Calculated properties

Compound; Symmetry; Case; Method; Heat of solution of Ge on Ni's site [eV]; Heat of solution of Ge on Ni's site at saturation [eV]; Change of volume by one atom of Ge on Ni's site [Å³]
NiIr2; Immm; dilute Ge solute; r2SCAN; 0.59; 1.44; 3.8